Computed values

MgZnS2 (P-4m2) by PET-MAD-S 1.6 (machine-learned potential) -> directionally averaged lattice thermal conductivity κL at room temperature 21.78 W/mK, 300 K lattice thermal conductivity (LTC) transverse to the c axis 24.43 W/mK, c-axis lattice thermal conductivity at room temperature 16.50 W/mK, average lattice thermal conductivity of the isotopically pure crystal at room temperature 23.07 W/mK
CaAl2Si2-type BaMg₂As₂ by PET-MAD-S 1.6+D3(BJ) (machine-learned potential) -> directionally averaged lattice thermal conductivity κL at room temperature 6.446 W/mK, 300 K lattice thermal conductivity (LTC) transverse to the c axis 6.829 W/mK, c-axis lattice thermal conductivity at room temperature 5.679 W/mK, average lattice thermal conductivity of the isotopically pure crystal at room temperature 6.519 W/mK